* MnFe2(PO4)3 in C2/c: HSE06 hybrid DFT computed smallest valence-to-conduction band separation at the same k-point 2.25 eV
* ScEuGe in I4/mmm, tetragonal: r2SCAN meta-GGA elastic shear modulus 37.8 GPa, modulus of elasticity 91.0 GPa, ν 0.20, mass per unit volume 5.82 g/cc, modulus of hydrostatic compression 51.2 GPa, A^U 0.31